[r2SCAN+rVV10] Ge0.4Te0.37S0.23 glass (remark: a learned potential made the glass; this method failed its lab check; its conductivities tend to be low): k_AF (T = 300 K) = 0.158 W/(m K), thermal diffusivity κ/(ρc) at 300 K = 0.119 mm²/s
[r2SCAN meta-GGA] ScZn2 (Imma): lightness in the CIE L*a*b* color space = 75, CIELAB red-green coordinate a* = 5, yellowness (b*) = 9, chroma (C*_ab) = 10
[r2SCAN+rVV10] film of Pt (111) [Fm-3m] on GeTe (111) [Fm-3m]: shortest interatomic distance across the interface = 2.40 Å, interface dipole potential = 1.36 eV
[r2SCAN meta-GGA] cubic Zr3InC (Pm-3m): mass density = 6.97 g/cm³, cohesive energy E_c = 6.06 eV atom⁻¹, density of states at the Fermi energy = 0.453 per eV per atom
[HSE06 hybrid DFT] orthorhombic InSnF3 (Cmcm): theoretical E_g^dir = 2.49 eV, theoretical band-gap energy (incl. SOC) = 2.30 eV, theoretical lowest direct energy gap with spin–orbit effects = 2.48 eV
[r2SCAN meta-GGA] rhombohedral YRhH6 (R-3m): mass density = 5.008 g/cm³, average nearest-neighbor distance = 1.731 Å, a = 4.421 Å, cell parameter along the c axis = 11.62 Å, mean Rh-site bond distance (CN = 6) = 1.630 Å
[SevenNet-l3i5 (machine-learned potential)] Rb2InAlS4 (P2/m): lowest optical phonon frequency at Γ (imaginary shown as negative) = 58.99 cm-1
[r2SCAN+rVV10] rhombohedral scandium chloride (ScCl3) (R-3), at 600 K: median mean free path of heat-carrying phonons = 6.8 nm, v_median of heat-carrying phonons = 2.2 km/s, median τ_ph (heat carriers) = 2.8 ps
[DFT (PBEsol)] cubic NaBaZnSb (F-43m): lowest optical phonon frequency at Γ (imaginary shown as negative) = 66.53 cm-1, birefringence Δn (n_e − n_o) = 0.000
[the RPA on formation and cohesion (on r2SCAN's orbitals)] tetragonal In2GaAlAs4 (I-4) (remark: from fcc In and grey As): formation energy E_f at the RPA level = -0.43 eV atom⁻¹
[r2SCAN+rVV10] rhombohedral Y8Ge3Te4Se (R-3m) (remark: metallic, and in good metals electrons carry most of the heat): Pugh's ratio B/G = 1.52, longitudinal wave speed c_L = 4.72 km/s, v_t = 2.79 km/s, Debye velocity = 3.09 km/s, Θ_D = 307 K, minimum lattice thermal conductivity = 0.64 W/(m K)
[r2SCAN meta-GGA] hexagonal CaScIn (P63/mmc): Ca-3d N(E_F) per eV per Ca atom = 0.13, Sc-3d N(E_F) per eV per Sc atom = 0.23, In-5s N(E_F) per eV per In atom = 0.002, In-5p N(E_F) per eV per In atom = 0.058
[r2SCAN meta-GGA] tetragonal Y2NiCu3Ga4 (P-4m2): phonon energy at which the cumulative resistivity at 77 K reaches 50% of its total = 11 meV
[r2SCAN meta-GGA] orthorhombic SrPt3Al5 (Cmcm): lightness in the CIE L*a*b* color space = 82, CIELAB red-green coordinate a* = 3, yellowness (b*) = 19, chroma (C*_ab) = 19
[r2SCAN meta-GGA] tetragonal Ba3Hf2O5S2 (I4/mmm), at 600 K: frequency at which the normalised accumulated lattice thermal conductivity reaches 50% = 63 cm-1, frequency at which the normalised accumulated lattice thermal conductivity reaches 90% = 266 cm-1
[r2SCAN meta-GGA] zincblende gallium arsenide (F-43m) (remark: signs depend on the cell's orientation): linear electrooptic coefficient r41 (electronic only) = -3.32 pm/V